Computed values

crystal  space group  case  method  remark  result
MgZnSnSe4  I-4  at 300 K  r2SCAN+rVV10  -  lattice contribution to the thermal conductivity along a within one grain of size 100 nm 2.7 W/mK; lattice contribution to the thermal conductivity along b within one grain of size 100 nm 2.7 W/mK; lattice thermal conductivity κL of an individual 100 nm crystallite along the c axis 2.9 W/mK
BaCoRuO5  P-1  -  r2SCAN+U  -  hole band mass in a direction inclined at 20° to [001] 1.1 m0; hole mass along an axis tilted 25° from [011] 2.1 m0; mh at 3° to the (100) plane normal 3.1 m0
tetragonal AgH4MoNO4  I-4  -  rVV10  doubtful  orientationally averaged effective hole mass (harmonic average) 5.984 m0
monoclinic Na2O7P2Pd  C2/c  C_O, site 8f at 0.11 0.22 0.01  r2SCAN with HSE06 band edges  -  luminescence band width at 300 K for capture of an electron by the defect with charge +1 0.68 eV
monoclinic NpO8PaSr2  P2/m  -  r2SCAN shifted to the HSE06 gap  -  static refractive index n(0) 2.24; ε∞ 5.02; real refractive index (589 nm) 2.39; long-wavelength birefringence 0.311; birefringence value (Δn) at λ = 589 nm 0.389; direct-transition absorption onset at α = 1 × 10⁴ cm⁻¹ 2.60 eV
hexagonal GaMgY  P-62m  -  r2SCAN with spin–orbit coupling  The undoped crystal's own electrons and holes change the coefficient by 10 μV/K or more up to 10²⁰ per cm³ at 300 K, up to 10²¹ at 600 K and up to 10²¹ at 900 K, and the second set's often at heavier doping and lower temperature too. Those values, of which some even have their sign reversed, hang on the overlap, and on giving electrons and holes the same relaxation time. r2SCAN can close a real gap. HSE06 gives these bands no gap  intrinsic conductivity per unit relaxation time (σ/τ) at T = 300 K 44 ×10¹⁸ per Ω m s; intrinsic conductivity per unit relaxation time (σ/τ) at T = 600 K 45 ×10¹⁸ per Ω m s; intrinsic conductivity per unit relaxation time (σ/τ) at T = 900 K 49 ×10¹⁸ per Ω m s
P42/mnm magnesium tantalate (100)/R-3m boron(10-11) heterojunction  -  -  r2SCAN+rVV10 with HSE06 band edges  -  VBM of MgTa2O6 relative to B -3.53 eV; CBM of MgTa2O6 relative to B -1.14 eV
Ni3PtGa2  Cmmm  -  r2SCAN  -  principal component of the electric field gradient at the gallium site -1.43 ×10²¹ V/m²; EFG asymmetry parameter η at the Ga site 0.23; Ga quadrupolar coupling magnitude 5.91 MHz; highest NQR transition frequency for Ga 2.98 MHz
orthorhombic Ga2S2Se2Sr  Cccm  at 300 K  r2SCAN+rVV10  -  third-order force as a percentage of the second-order force for classical thermal displacements 18; Γ_4ph as a percentage of Γ_total for heat-carrying phonons 7; coherences' conductivity κC as a percentage of total lattice thermal conductivity 4
monoclinic CuGaSeTe  Cc  Fe_Cu, in the growth that favours it most  r2SCAN+rVV10 with HSE06 band edges  -  energy of defect formation with the Fermi level at the gap centre 0.68 eV
RbSeF6  R-3m  -  r2SCAN  -  spacing between the uppermost valence band and the next one of like spin 0.00 eV
tetragonal As3GaLa2Rh4  P-4m2  -  r2SCAN  -  Ga quadrupolar coupling magnitude 24.0 MHz; highest NQR transition frequency for Ga 12.0 MHz
trigonal Au3Bi5Sb  P31m  -  r2SCAN+rVV10  -  ratio of absorption cross-section to particle volume for a small sphere suspended in water at wavelengths of 400 to 700 nm 7.7 μm²/μm³; ratio of absorption cross-section to particle volume for a small sphere suspended in water at wavelengths of 700 to 1350 nm 1.6 μm²/μm³
cubic AlMnPtTi(110) slab  F-43m  8.5 Å film  r2SCAN  doubtful: the run may have ended in a false, metastable or unconverged electronic or spin state  vacuum work function 4.49 eV
AgAs2  P21/c  -  HSE06 with spin–orbit coupling  -  electrical conductivity per relaxation time σ/τ of the undoped material in its most conductive direction at 600 K 0.0011 ×10¹⁸ per Ω m s; electrical conductivity per relaxation time σ/τ of the undoped material in its most conductive direction at 900 K 0.056 ×10¹⁸ per Ω m s; undoped σ/τ along the second-best conducting axis at 600 K 0.00071 ×10¹⁸ per Ω m s; undoped σ/τ along the second-best conducting axis at 900 K 0.033 ×10¹⁸ per Ω m s; relaxation-time-normalized conductivity at 600 K (undoped, third-highest principal value) 0.00062 ×10¹⁸ per Ω m s; relaxation-time-normalized conductivity at 900 K (undoped, third-highest principal value) 0.028 ×10¹⁸ per Ω m s
rhombohedral Cr3FeMn2O8  R-3m  -  HSE06  -  largest magnitude of the magnetisation integrated over one Mn-centred atomic sphere 4.02 μB; largest magnitude of the magnetisation integrated over one Fe-centred atomic sphere 4.02 μB; largest magnitude of the magnetisation integrated over one Cr-centred atomic sphere 2.48 μB